Crystal, Space group, Theory, Remark, M_tot per f.u. [μ_B]
orthorhombic Mn2Fe3Ni7, #69, DFT (LDA), another spin order may be lower, 16.51
CsVSe2, C2/c, r²SCAN+D3(BJ)-ATM, -, 2.0
monoclinic Fe2ZrS7, #6, r²SCAN+rVV10, -, 0.00
orthorhombic TlAuO2, #63, DFT-r2SCAN, -, 0.00
monoclinic MnAlPaO5, #15, r²SCAN+U, -, 0.00
calcite-type VBO3, -, DFT-PBE, -, 2.0
rhombohedral Rh3Sb2Te6, #148, DFT-r2SCAN, -, 0.00
hexagonal MgTeO3, #186, DFT-PBE, -, 0.00
tetragonal CrCoNi2, #123, DFT-PBEsol, doubtful; another spin order may be lower, 1.12
monoclinic KNaV4O9·2H2O, #15, r²SCAN+U, -, 0.00
Magnéli phase V4O7, -, PBE0, in its own antiferromagnetic order, 0.00
cubic NiCoAl, #216, DFT-PBE, another spin order may be lower, 1.12
orthorhombic LuCoNi3P2, #31, DFT-PBEsol, -, 0.00
orthorhombic CsLi2Bi, #59, r²SCAN+rVV10, -, 0.00
CsCl-type FeAl, -, MS2, in its own antiferromagnetic order, 0.00
hexagonal Hf3Mo3BAs2, #189, DFT-r2SCAN, -, 0.00
monoclinic Fe2IrRh6, #12, BEEF-vdW, other calculations of this phase find no net moment, 5.61
orthorhombic BaAu2GeS4, #23, r²SCAN+rVV10, -, 0.00
monoclinic Cr2Ni3Pt4, #12, DFT-r2SCAN, -, 0.00
Ga3AsS3, P63mc, r²SCAN+rVV10, -, 0.00
monoclinic K2SrPaTe4, #10, r²SCAN+rVV10, -, 1.00
orthorhombic K2NiGaF7, #74, PBE+U, -, 0.00
Ga2Al2Ge4TeSe3, R3m, r²SCAN+rVV10, -, 0.00
Ca3Cr2Si3O12, Ia-3d, PBE0, in its own antiferromagnetic order, 0.00